r²SCAN+rVV10 shifted to the HSE06 gap predicts that SrAsSe2F in P4/nmm has an ideal solar cell efficiency for a 0.5 μm thick absorber with direct absorption only of 15.2 %.